Calculations on monoclinic C16H8O8Th in #15 with HSE yield a computed least direct gap of 3.87 eV, a computed band gap with spin-orbit coupling of 3.87 eV and a computed least direct gap with spin-orbit coupling of 3.87 eV. Calculations on tetragonal Bi4Ni4Zr3 in #121 with HSE yield a computed least direct gap of 1.27 eV, a computed band gap with spin-orbit coupling of 0.58 eV and a computed least direct gap with spin-orbit coupling of 1.12 eV. Calculations on RhPTe in Pca21 with HSE yield a computed least direct gap of 1.67 eV, a computed band gap with spin-orbit coupling of 1.01 eV and a computed least direct gap with spin-orbit coupling of 1.55 eV. Calculations on Mg2ZrO4 in P4122 with r²SCAN yield a computed least direct gap of 5.19 eV. Calculations on monoclinic CuMg3RbTe4 in #6 with HSEsol yield a computed least direct gap of 2.47 eV, a computed band gap with spin-orbit coupling of 2.32 eV, a density of 3.83 g/cm³ and an energy above competing phases of 33 meV/atom. Calculations on monoclinic strontium zirconate in #14 with r²SCAN yield a computed least direct gap of 4.95 eV. With HSE, we obtain for monoclinic IO4PPb2 in #14 a computed least direct gap of 3.84 eV, a computed band gap with spin-orbit coupling of 3.21 eV and a computed least direct gap with spin-orbit coupling of 3.22 eV. With r²SCAN+U, we obtain for monoclinic C2FeLi2O6 in #14 a computed least direct gap of 3.57 eV. Calculations on monoclinic Ag2Cl8SrTl in #10 with HSE yield a computed least direct gap of 0.70 eV and a computed band gap with spin-orbit coupling of 0.66 eV. Calculations on triclinic C14H6Dy2K2O18 in #2 with HSE (remark: 4f levels left out) yield a computed least direct gap of 4.52 eV. With r²SCANh, we obtain for tetragonal BaCuFTe in #129 a computed least direct gap of 1.88 eV. Experimentally, it has a band gap of 2.3 eV (298 K, bulk sample). With HSE, we obtain for Na6O(PO4)Cl in F-43m a computed least direct gap of 4.08 eV and a computed band gap with spin-orbit coupling of 4.03 eV. With HSE, we obtain for tetragonal AgCs2F6Hg in #139 a computed least direct gap of 2.30 eV and a computed band gap with spin-orbit coupling of 2.21 eV. Calculations on permingeatite (Cu3SbSe4) with HSE06, corrected for spin-orbit coupling yield a computed least direct gap of 0.20 eV. Experimentally, it has a band gap of 0.3 eV (stannite type, 298 K). Calculations on tetragonal F8KNpRb2 in #119 with r²SCAN+U yield a computed least direct gap of 1.65 eV and a computed band gap with spin-orbit coupling of 1.44 eV. Calculations on skutterudite cobalt triphosphide (on the r2SCAN structure) with HISS yield a computed least direct gap of 0.92 eV. Calculations on TlCr3O8 in C2/m with HSE yield a computed least direct gap of 3.07 eV and a computed band gap with spin-orbit coupling of 3.01 eV. Calculations on Ruddlesden-Popper Fe2O6Sr3 with HSE yield a computed least direct gap of 3.56 eV. Calculations on rhombohedral CrCuF6 in #148 with HSE yield a computed least direct gap of 1.75 eV. Calculations on monoclinic AsBrS in #14 with HSE06+D3 yield a computed least direct gap of 2.91 eV, a computed band gap with spin-orbit coupling of 2.73 eV, a density of 4.18 g/cm³ and an energy above competing phases of -13 meV/atom. In experiments on AsBrS (phase not stated), the optical gap is 2.67 eV (absorption edge). With r²SCAN, we obtain for monoclinic N6Ta3Y in #12 a computed least direct gap of 1.27 eV. With HSE, we obtain for freieslebenite (AgPbS3Sb) a computed least direct gap of 1.93 eV, a computed band gap with spin-orbit coupling of 1.62 eV and a computed least direct gap with spin-orbit coupling of 1.66 eV. Experiment gives it a band gap of 1.5 eV (freieslebenite). Calculations on Cu16Sb2Si7Se23 in P1 with r²SCANh yield a computed least direct gap of 1.17 eV, a computed band gap with spin-orbit coupling of 1.04 eV, a density of 5.35 g/cm³ and an energy above competing phases of 34 meV/atom. Calculations on monoclinic AlBa4NbO8 in #14 with HSE yield a computed least direct gap of 4.50 eV and a computed band gap with spin-orbit coupling of 4.49 eV. With HSE, we obtain for hexagonal Mo3Se4Te2 in #187 a computed least direct gap of 0.97 eV, a computed band gap with spin-orbit coupling of 0.78 eV and a computed least direct gap with spin-orbit coupling of 0.78 eV. Calculations on orthorhombic CCl14Zr6 in #64 with HSE yield a computed least direct gap of 1.94 eV and a computed band gap with spin-orbit coupling of 1.91 eV. With HSE, we obtain for orthorhombic P3Re in #62 a computed least direct gap of 0.55 eV, a computed band gap with spin-orbit coupling of 0.38 eV and a computed least direct gap with spin-orbit coupling of 0.38 eV. Calculations on monoclinic Cu2LaO4 in #15 with HSE yield a computed least direct gap of 1.87 eV. Calculations on cubic strontium scandate in #227 with HSE yield a computed least direct gap of 5.73 eV and a computed band gap with spin-orbit coupling of 5.31 eV. Calculations on monoclinic Cs4O4Sn in #14 with r²SCAN+rVV10 yield a computed least direct gap of 3.18 eV and a computed band gap with spin-orbit coupling of 3.18 eV. With HSE, we obtain for hexagonal NaO4RbSe in #173 a computed least direct gap of 5.83 eV and a computed band gap with spin-orbit coupling of 5.76 eV. Calculations on rhombohedral CdGe6Te7 in #146 with HSE yield a computed least direct gap of 1.06 eV.